| Formula | Symmetry | Functional | Result |
|---|---|---|---|
| Tl₃UCl₇ | P1 | r2SCAN+U | saturation magnetization 0.066 T |
| RbAgRhF6 | P312 | r²SCAN | saturation magnetization 0.068 T |
| BaEuAl₄O₈ | P3̄1m | r²SCAN | saturation magnetization 0.43 T |
| Pu₃PN₃ | R3̄ | r²SCAN | saturation magnetization 1.09 T |
| HfMo₂Fe₉ | R3̄m | r²SCAN | saturation magnetization 1.53 T; DOS spin polarization at E_F 19 % |
| Rb₂Pa₃UO₁₂ | R3̄m | r²SCAN | saturation magnetization 0.024 T; DOS spin polarization at E_F -47 % |
| C₁₂H₃₄Gd₂N₂O₂₆P₄ | P1̄ | r2SCAN+rVV10 | saturation magnetization 0.22 T |
| Y₂Co₅GaB₂ | P4/mbm | r²SCAN | saturation magnetization 0.012 T; DOS spin polarization at E_F 4 % |